Calculated properties

At the DFT-r2SCAN level, BaAg2In9 (P6/mmm) shows an interband ε2 (0.5 eV) of 114, an interband ε2 (0.75 eV) of 82, an interband ε2 (1 eV) of 68, an interband ε2 (1.25 eV) of 52, an interband ε2 (1.5 eV) of 36 and an interband ε2 (2 eV) of 19. At the r²SCAN+rVV10 with HSE06 band edges level, the Se vacancy in Zn2TeSe (I-42d, no. 122) (at the defect's most favorable μ limit) (remark: further charges may be stable) shows a formation energy with Fermi level in mid gap of 2.17 eV. According to r²SCAN+rVV10, Ag2MnGaSe4 (I-4, no. 82) (for T = 300 K) has a cubic forces at classical thermal displacements percent of harmonic of 25, a four phonon percent of heat carrying phonons scattering of 30 and a tunnelling percent of conductivity of 11. At the G0W0+BSE level, Hg2BiSbO6 (R-3, no. 148) shows a binding energy of the lowest direct exciton of 0.343 eV, an energy of the lowest bright exciton of 2.623 eV, an onset of strong absorption (10 per μm) of 2.509 eV, a reflectance at 589 nm of 23.42 % and a refractive index at 589 nm of 2.875. According to DFT-HSE06, Fe2PtAlC (P4/mmm, no. 123) has a density of states within about 0.2 eV of the Fermi level of 0.287 states/eV per atom, a spin polarisation near the Fermi level of -55.63 % and a largest spin moment on one atom of 2.738 μB. According to DFT-r2SCAN, Sr2CaSn9 (P4/mmm) has an energy of formation of -0.4 eV per atom. According to DFT-HSE06, C on O's site next to Ga on In's site in bixbyite In2O3 (Ia-3) (remark: C_O–Ga_In(+6) may not be converged; shallow levels aren't counted) has a highest stable charge of 6 e. At the DFT-r2SCAN level, Ce2NpO6 (P-3m1, no. 164) shows an energy above hull of 0.0 meV/atom, a cohesive energy of 6.97 eV/atom, a density of 8.48 g/cm³ and a formation energy with spin-orbit coupling of -3.716 eV/atom.